DFT results

Calculations on monoclinic PdLaCaGe₂ (C2/m, No. 12) with r²SCAN yield a colour CIELAB (L*) of 71, a colour CIELAB (a*) of 2, a colour CIELAB (b*) of 1 and a colour CIELAB (C*) of 2.
Calculations on monoclinic B₃AsO₆ (C2, No. 5) with r²SCAN yield a bulk modulus of 58 GPa.
Calculations on hole carriers in hexagonal CuBaAs (P6₃/mmc, No. 194) with HSE06+SOC yield a highest power factor over relaxation time (with a coefficient of at least 100 microvolt per K, 300 K) of 2.7 ×10¹⁰ W/(m K² s).
Calculations on CaTiN2 (Pna21) with r²SCAN yield an electrons per atom (filled shells, Ti 3d) of 2.3, a band centre from the valence band top (filled shells, Ti 3d) of -2.26 eV, an electrons per atom (filled shells, N 2p) of 4.4 and a band centre from the valence band top (filled shells, N 2p) of -1.85 eV.
With PET-MAD-S 1.6+D3(BJ) (machine-learned potential), we obtain for monoclinic SrN₃I (P2₁/m, No. 11) a lowest optical phonon at the zone centre (negative if imaginary) of 55.00 cm⁻¹.
Calculations on P63/mmc TaS2(0001) on P4/nmm SmSF(001) with r2SCAN+rVV10 (remark: this method failed a lab check: work of separation) yield a work of separation of 0.308 J/m².
Calculations on gold substituting for rhodium in cubic Rh₂MnSc (Fm3̄m, No. 225) (1 in 16) with HSEsol yield a density of states within about 0.4 eV of the Fermi level of 0.263 states/eV per atom, a spin polarisation near the Fermi level of -13.35 % and a largest spin moment on one atom of 4.315 μB.
Calculations on P63/mmc Ta2GaC(0001) on R-3m Bi(0001) with r2SCAN+rVV10 yield a work of separation of 1.67 J/m², a shortest distance across of 2.80 Å and a contact potential of 1.07 eV.
Calculations on rhombohedral ordered Sr₀.₅Ca₀.₅O (R3̄m, No. 166) (-3% biaxial strain in the (11-20) plane) with PET-OMat-S (machine-learned potential) yield a mean lattice thermal conductivity at 300 K of 8.402 W/(m K), a lattice thermal conductivity across the c axis at 300 K of 8.528 W/(m K), a lattice thermal conductivity along the c axis at 300 K of 8.149 W/(m K) and a mean lattice thermal conductivity at 300 K with a single isotope of each element of 8.459 W/(m K).
With r²SCAN, we obtain for Au6ZnGa2 (C2/m) a reflectance (450 nm) of 71 %, a reflectance (550 nm) of 77 %, a reflectance (633 nm) of 80 % and a reflectance (650 nm) of 80 %.
Calculations on Cd2P2O7 (C2/m) with r²SCAN yield a lowest optical phonon at the zone centre (negative if imaginary) of 71.36 cm⁻¹.
With r²SCAN, we obtain for orthorhombic Nb₈BaO₁₄ (Pbam, No. 55) (at 600 K) a lattice thermal conductivity (a) of 2.7 W/(m K), a lattice thermal conductivity (b) of 3.2 W/(m K) and a lattice thermal conductivity (c) of 3.9 W/(m K).